Calculated properties

Compound & Space group & Functional & Remark & Result \\
\hline
FeZr$_3$N & Cmcm & DFT-PBEsol & - & unit cell volume (20 atoms) 311.8 Å³ \\
Fe$_4$CaSrAs$_4$ & Cmmm & DFT (LDA) & - & unit-cell volume 320.6 Å³; number of formula units Z 2; volume per atom 16.03 Å³ \\
Pb$_2$Fe & P4$_2$/mnm & BEEF-vdW & not the ground state; doubtful & conventional cell volume (6 atoms) 157.8 Å³ \\
Si$_4$CGe$_3$ & Amm2 & PET-OMat-S (machine-learned potential) & - & unit cell volume 297.1 Å³; number of atoms in the cell 16 \\
Pd$_2$SrGeP & I4mm & AM05 & - & volume of the unit cell (10 atoms) 182.7 Å³ \\
InGa5P5As & P3m1 & DFT-PBEsol & - & unit cell volume 256.5 Å³; number of atoms in the cell 12 \\
C$_4$H$_{15}$B$_{11}$Br$_6$Pb & P$\bar{1}$ & PET-MAD-S 1.6+D3(BJ) (machine-learned potential) & - & unit cell volume 1019 Å³; number of formula units Z 2 \\
Zn$_2$TiMg & Fm$\bar{3}$m & HSE12 & - & cell volume 257.5 Å³; number of formula units Z 4 \\